We ran r²SCAN+U on orthorhombic FOTi (space group Pca21) and found that its spin polarisation of a current along its best direction is 0.0 %, its largest altermagnetic splitting is 0.00 eV, its mean altermagnetic splitting is 0.000 eV and its lead of the best altermagnetic order over the best other is -2.9 meV per magnetic atom.
We ran DD-r²SCANH with spin-orbit coupling on stannite-type Cu2GeS4Zn and found that its calculated band gap is 1.60 eV. Experimentally, Cu2GeS4Zn (I-42m) has a band gap of 2.25 eV (stannite, 300 K, direct).
We ran r2SCAN on hexagonal B2SSe (space group P63mc) and found that its hole mass in the heaviest direction is 2.17 mₑ, its density-of-states mass of the holes is 1.27 mₑ, its holes' distance to the next band at their edge is 0.76 eV, its holes' least distance to the next band, among the states near their edge is 0.66 eV and its limited density-of-states mass of the electrons is 3.31 mₑ.
We ran a learned potential, Reuss's bound at 300 K, on a structure that the potential relaxed and DFT didn't on orthorhombic InPb2Yb2 (space group Cmmm) and found that its Reuss bulk modulus at 300 K by a learned potential is 36.7 GPa.
When rhombohedral F6NiZn(01-12) surface (space group R-3) is calculated with r²SCAN+rVV10, the surface semilocal ionisation energy is 10.20 eV and the surface semilocal electron affinity is 8.30 eV.
We ran r2SCAN on trigonal Al3CuIr (space group P3m1) and found that its volume is 15.2 Å³/atom.
We ran r²SCAN, from the optical spectrum on orthorhombic BaGeNi2 (space group Cmcm) and found that its plasma energy of the free electrons is 3.42 eV.
We ran PBE+D3(BJ) on a 2D slab of 1T-Se2Ta (1 layer) and found that its density of states within about 0.2 eV of the Fermi level is 0.608 states/eV per atom.